DFT results

Ta$_5$V$_5$Ru$_2$ (Pmma), 2:2 superlattice | r²SCAN | mean distance from Ta to its 8 nearest neighbours: 2.755 Å